MnCo2Al2Ga2 (P4mm); DFT (r2SCAN) (remark: doubtful; another spin order may be lower); total magnetic moment 2.40 μB/formula unit
InSrON (Pca2$_1$); hybrid DFT (HSE06); magnetic moment per formula unit 0.00 μB
LiAgMnF6 (P-3); DFT (r2SCAN) (remark: another spin order may be lower); total magnetic moment 3.00 μB per formula unit
Rb6K12Tm5AgV12O48 (C2/m); DFT (r2SCAN) (remark: 4f moments left out); total magnetic moment 0.00 μB per formula unit